{"compound": "potassium iodate", "space_group": "P6_3", "method": "optB88-vdW", "volume of the conventional unit cell [Å³]": 213.7, "number of formula units Z": 2, "volume per atom [Å³]": 21.37}
{"compound": "RbTl2CO3F", "space_group": "P2_1/m", "method": "GGA-PBEsol", "volume of the conventional unit cell [Å³]": 293.5, "number of formula units Z": 2}
{"compound": "SrMg2P2", "space_group": "P-3m1", "method": "r2SCAN meta-GGA", "volume of the conventional unit cell [Å³]": 116.1, "number of atoms in the cell": 5, "volume per atom [Å³]": 23.22}
{"compound": "Rh3P3I5Cl", "space_group": "P31m", "method": "DFT-LDA", "volume of the conventional unit cell [Å³]": 281.2, "number of atoms in the cell": 12}
{"compound": "molybdenum monophosphide", "space_group": "P-6m2", "method": "GGA-PBEsol", "volume of the conventional unit cell (2 atoms) [Å³]": 28.21}
{"compound": "LuHf2B2N2", "space_group": "R-3m", "method": "optB86b-vdW", "volume of the conventional unit cell (hexagonal axes) [Å³]": 236.7, "number of formula units Z": 3}
{"compound": "PtTe", "space_group": "R-3m", "method": "rev-vdW-DF2", "volume of the conventional unit cell (hexagonal axes) [Å³]": 293.2, "number of formula units Z": 6}
{"compound": "Sr3Mn2Sb2Te2", "space_group": "P-3m1", "method": "r2SCAN meta-GGA", "volume of the conventional unit cell [Å³]": 293.8, "number of atoms in the cell": 9, "volume per atom [Å³]": 32.64}
{"compound": "W2RhNi", "space_group": "Pmm2", "method": "MACE-MPA-0 (machine-learned potential)", "volume of the conventional unit cell (Z = 1) [Å³]": 56.66, "volume per atom [Å³]": 14.16}
{"compound": "Sr2Th3Hf5N10", "space_group": "C2/m", "method": "GGA-PBEsol", "volume of the conventional unit cell [Å³]": 551.2, "number of formula units Z": 2, "volume per atom [Å³]": 13.78}
{"compound": "Ti2MoRu4Ag", "space_group": "P4/mmm", "method": "MS-PBEl", "volume of the conventional unit cell (8 atoms) [Å³]": 118.2}
{"compound": "LuAg16B15Se32", "space_group": "I-4", "method": "r2SCANh", "volume of the conventional unit cell (Z = 2) [Å³]": 2508, "volume per atom [Å³]": 19.59}
{"compound": "iron digermanide", "space_group": "I4/mcm", "method": "SevenNet-l3i5 (machine-learned potential)", "volume of the conventional unit cell (12 atoms) [Å³]": 173.4}
{"compound": "LiCoPaO4", "space_group": "Imma", "method": "r2SCAN+U", "volume of the conventional unit cell (Z = 4) [Å³]": 364.3}
{"compound": "RbLa2CuS4", "space_group": "Cmcm", "method": "r2SCAN meta-GGA", "volume of the conventional unit cell [Å³]": 849.6, "number of formula units Z": 4}
{"compound": "La2Rh", "space_group": "Fm-3m", "method": "GGA-PBEsol", "volume of the conventional unit cell [Å³]": 338.5, "number of atoms in the cell": 12}
{"compound": "Ta3Ir4Co", "space_group": "P4/mmm", "method": "MACE-MPA-0 (machine-learned potential)", "volume of the conventional unit cell [Å³]": 123.3, "number of formula units Z": 1}
{"compound": "BaAg2GeSe4", "space_group": "I222", "method": "MACE-MPA-0 (machine-learned potential)", "volume of the conventional unit cell [Å³]": 440.8, "number of formula units Z": 2}
{"compound": "stannite copper manganese tin sulfide", "space_group": "I-42m", "method": "PET-OMat-S (machine-learned potential)", "volume of the conventional unit cell (16 atoms) [Å³]": 329.2}
{"compound": "Ga5P3As2", "space_group": "Imm2", "method": "GGA-PBEsol", "volume of the conventional unit cell [Å³]": 421.3, "number of formula units Z": 2, "volume per atom [Å³]": 21.07}
{"compound": "Sc3PtAu2", "space_group": "P-3m1", "method": "PET-OMAD-S (machine-learned potential)", "volume of the conventional unit cell [Å³]": 109.8, "number of formula units Z": 1}
{"compound": "Na3Cu9Hf4Ti2O18", "space_group": "C2", "method": "r2SCAN meta-GGA", "volume of the conventional unit cell [Å³]": 931.7, "number of formula units Z": 2}
{"compound": "Mg2Co3Ge", "space_group": "P6_3/mmc", "method": "r2SCAN meta-GGA", "volume of the conventional unit cell [Å³]": 165.2, "number of formula units Z": 2}
{"compound": "Ca13Ni6", "space_group": "Im-3", "method": "r2SCAN meta-GGA", "volume of the conventional unit cell [Å³]": 1118, "number of atoms in the cell": 38}
{"compound": "Al2B2PN3", "space_group": "P-6m2", "method": "rVV10", "volume of the conventional unit cell (Z = 1) [Å³]": 100.7, "volume per atom [Å³]": 12.59}
{"compound": "NiCuAl", "space_group": "P3m1", "method": "EAM (force field)", "remark": "doubtful: it relaxed to a cell whose proportions differ from the given one's by over 8%", "volume of the conventional unit cell (3 atoms) [Å³]": 39.30, "volume per atom [Å³]": 13.10}
{"compound": "YI", "space_group": "P-6m2", "method": "r2SCAN+rVV10", "volume of the conventional unit cell [Å³]": 57.66, "number of atoms in the cell": 2, "volume per atom [Å³]": 28.83}
{"compound": "Cs2ScInF6", "space_group": "Fm-3m", "method": "r2SCAN meta-GGA", "volume of the conventional unit cell [Å³]": 808.8, "number of formula units Z": 4}
{"compound": "AgGaOS", "space_group": "P2_1/c", "method": "GGA-PBEsol", "volume of the conventional unit cell [Å³]": 286.9, "number of formula units Z": 4, "volume per atom [Å³]": 17.93}
{"compound": "Ta2V3Fe", "space_group": "R-3m", "method": "BEEF-vdW", "volume of the conventional unit cell (hexagonal axes, 18 atoms) [Å³]": 262.1}
{"compound": "NdSbSe", "space_group": "Pnma", "method": "r2SCAN meta-GGA", "volume of the conventional unit cell (12 atoms) [Å³]": 325.9}
{"compound": "Mn3V2PtC2", "space_group": "Cm", "method": "r2SCAN meta-GGA", "remark": "doubtful", "volume of the conventional unit cell [Å³]": 179.4, "number of formula units Z": 2, "volume per atom [Å³]": 11.21}